DFT results

| crystal | space group | case | theory | result |
|---|---|---|---|---|
| C₃H₉Br₂IS | C2/c, no. 15 | 4 GPa | DFT-r2SCAN | lowest zone-center optical phonon frequency (negative if imaginary) 26.38 cm-1 |
| Sc14Hf3Zn31 | P3m1 | - | DFT-r2SCAN | density 6.42 g cm⁻³; energy relative to the most stable decomposition products 35 meV per atom; E_coh 2.87 eV atom⁻¹; electronic DOS g(E_F) 0.66 per eV per atom |
| Y10PdAl3 | P63/mmc | - | DFT-r2SCAN | μ_0M_s 0.068 T; Fermi-level spin polarization 9 % |
| Zn0.625Cd0.375Se/MgSe on Zn0.625Cd0.375Se(001) | - | - | HSE06 + spin-orbit coupling | ΔE_c (MgSe relative to Zn₀.₆₂₅Cd₀.₃₇₅Se) 0.808 eV; ΔE_v (Zn₀.₆₂₅Cd₀.₃₇₅Se relative to MgSe) 0.876 eV; computed band gap of Zn₀.₆₂₅Cd₀.₃₇₅Se 1.85 eV; computed band gap of MgSe 3.54 eV |